{"compound": "orthorhombic intermetallic Cr2FeIr", "space_group": "Immm", "method": "r2SCAN", "Cr-site μ_spin magnitude (incl. SOC) [μ_B]": 2.74, "Fe-site μ_spin magnitude (incl. SOC) [μ_B]": 2.91, "Ir-site μ_spin magnitude (incl. SOC) [μ_B]": 0.25}
{"compound": "YI3", "space_group": "R-3", "system": "sheet, 1 layer", "method": "HSE12s", "surface ionization energy [eV]": 7.3}
{"compound": "orthorhombic CuMnSn2Se5 (copper manganese tin selenide)", "space_group": "Cmc21", "method": "r2SCAN", "mean atomic volume [Å³ per atom]": 23}
{"compound": "Pd2Pt2Au3", "space_group": "C2/m", "method": "r2SCAN", "average imaginary part of the interband relative permittivity (800–2500 nm)": 53}
{"compound": "monoclinic DyTaO4 (dysprosium tantalate)", "space_group": "P2/c", "method": "r2SCAN", "√⟨u_a²⟩ of Dy at 298 K [angstrom]": 0.060, "rms vibrational amplitude of Dy in the b direction at 298 K [angstrom]": 0.062, "Dy c-axis RMS displacement at 298 K [angstrom]": 0.061, "√⟨u_a²⟩ of Ta at 298 K [angstrom]": 0.055, "rms vibrational amplitude of Ta in the b direction at 298 K [angstrom]": 0.058, "Ta c-axis RMS displacement at 298 K [angstrom]": 0.052}
{"compound": "monoclinic MgTiI4 (magnesium titanium iodide)", "space_group": "P2/m", "method": "r²SCAN+U+rVV10", "Ti-site μ_spin magnitude (incl. SOC) [μ_B]": 1.69}
{"compound": "orthorhombic ZrCoP (zirconium cobalt phosphide)", "space_group": "Pnma", "method": "r2SCAN", "B0 [GPa]": 206}
{"compound": "PtCoO2(01−12) covered by Al(111)", "method": "r²SCAN+rVV10", "interface spacing [angstrom]": 1.58}
{"compound": "triclinic Hg2SiSeS3", "space_group": "P1", "method": "PBEsol", "lowest zone-center optical phonon frequency (negative if imaginary) [cm⁻¹]": 37.15}
{"compound": "In0.75Ga0.25As0.8125P0.1875/GaAsSb (Sb content 31.25%) heterostructure on a (001) InP substrate", "method": "HSE06 + SOC", "barrier height for electrons going from In0.75Ga0.25As0.8125P0.1875 to GaAs0.6875Sb0.3125 [eV]": 0.342, "barrier height for holes going from In0.75Ga0.25As0.8125P0.1875 to GaAs0.6875Sb0.3125 [eV]": -0.344, "computed energy gap of In0.75Ga0.25As0.8125P0.1875 [eV]": 0.630, "computed energy gap of GaAs0.6875Sb0.3125 [eV]": 0.628}
{"compound": "Al2SbAs", "space_group": "I-42d", "method": "r²SCAN+rVV10", "theoretical density [g/cc]": 4.04, "decomposition energy (negative if stable) [meV/atom]": 18, "energy of cohesion [eV/atom]": 3.74}
{"compound": "marcasite-type manganese diantimonide", "method": "r2SCAN", "B0 [GPa]": 54}